Computed values

1. rhombohedral ScBiO3 [R3c]: DFT-r2SCAN m_e* (∥ ab) 0.71 m_0, electron m* (∥ c) 0.61 m_0
2. monoclinic SnEuF7 [P21]: DFT-r2SCAN electron effective mass along the b axis 28 m_0
3. triclinic Ge7Si9 [P1]: DFT-r2SCAN m_e* at 11° from [101] 0.26 m_0, electron effective mass m_e* at 21° from a 0.28 m_0, conduction-band effective mass 15° off the ac-plane normal 0.30 m_0
4. monoclinic GaBa2LiO4 [P21/m]: DFT-r2SCAN electron effective mass along a direction 3° from [001] 0.50 m_0, effective electron mass at 3° to the a* axis 0.84 m_0, electron effective mass along the b axis 2.0 m_0
5. hexagonal CaNaSb [P-62m]: r2SCAN+rVV10 m_e* (∥ ab) 0.70 m_0, electron m* (∥ c) 0.17 m_0
6. triclinic C11H17ClPd [P-1]: r2SCAN+rVV10 m_e* at 9° from [111] 4.7 m_0, m_e* at 13° from [1−10] 6.4 m_0, m_e* at 20° from [11−1] 28 m_0
7. tetragonal MnNa2GeSe4 [I-4]: r2SCAN+rVV10 m_e* (∥ ab) 1.3 m_0, electron m* (∥ c) 1.8 m_0
8. monoclinic HoLaTl2S4 [P2/m]: r2SCAN+rVV10 m_e* at 5° from [101] 0.71 m_0, electron effective mass along the b axis 1.5 m_0, m_e* at 10° from [10−1] 1.6 m_0
9. KLi2I3 [P-4m2]: r2SCAN+rVV10 m_e* (∥ ab) 0.32 m_0, electron m* (∥ c) 0.44 m_0
10. orthorhombic AuYBaS3 [Cmcm]: DFT-r2SCAN m_e*[100] 0.52 m_0, electron m* (∥ c) 1.4 m_0, electron effective mass along the b axis 1.6 m_0
11. triclinic Sr3B6O13H2 [P-1]: DFT-r2SCAN conduction-band effective mass 14° off the ac-plane normal 0.59 m_0, effective electron mass at 30° to the a* axis 0.61 m_0, m_e* at 10° from [10−1] 0.70 m_0
12. tetragonal Na2FrF3 [I4/mmm]: DFT-r2SCAN m_e* (∥ ab) 0.45 m_0, electron m* (∥ c) 0.40 m_0